Mo3Sb2 (R-3m, no. 166) was studied in DFT-PBE, where its unit cell volume (hexagonal axes) equals 592.5 Å³, its number of formula units Z equals 6 and its volume per atom equals 19.75 Å³.
Within PET-OMat-S (machine-learned potential), AlNi2Ti (P4/mmm, no. 123) is found to have a unit cell volume (4 atoms) of 51.68 Å³ and a volume per atom of 12.92 Å³.
YHF2 (P4/mmm) was studied in DFT-PBE, where its unit cell volume equals 80.45 Å³, its number of atoms in the cell equals 4 and its volume per atom equals 20.11 Å³.
strontium trisulfide (Aea2, no. 41) was studied in PET-OMat-S+D3(BJ) (machine-learned potential), where its unit cell volume equals 387.7 Å³, its number of atoms in the cell equals 16 and its volume per atom equals 24.23 Å³.
MgPdSn (F-43m, no. 216) was studied in DFT (r2SCAN), where its unit cell volume (12 atoms) equals 250.2 Å³.
Within DFT-PBE, Ba2P2O7 (C2/m) is found to have a unit cell volume of 376.0 Å³ and a number of atoms in the cell of 22.
Within HSE06+D3, Bi2Se2Te (R3m, no. 160) is found to have a unit cell volume (hexagonal axes, Z = 3) of 431.7 Å³.
Na3TiCl6 (P21/c) was studied in DFT-PBE, where its unit cell volume (20 atoms) equals 478.0 Å³.
Within SevenNet-l3i5 (machine-learned potential), Fe4MnTa (P-6m2, no. 187) is found to have a unit cell volume (Z = 2) of 149.4 Å³.
Sr6Co2Rh3O15 (R32) was studied in PBE+U, where its unit cell volume (hexagonal axes) equals 1055 Å³ and its number of atoms in the cell equals 78.
Co4CuNi3 (Pmmm, no. 47) was studied in EAM (force field), where its unit cell volume equals 89.02 Å³ and its number of formula units Z equals 1.
Within r²SCAN+U+rVV10, CrO6Zr2 (P-1, no. 2) is found to have a unit cell volume of 86.31 Å³ and a number of formula units Z of 1.